[r2SCAN+U shifted to the HSE06 gap] triclinic Na₃TiP₃O₉N (P1, no. 1): long-wavelength refractive index = 1.62, electronic contribution to the dielectric constant = 2.62, index of refraction at 589 nm = 1.64, optical anisotropy Δn in the long-wavelength limit = 0.007, double refraction for 589 nm light = 0.007, reciprocal dispersive power = 50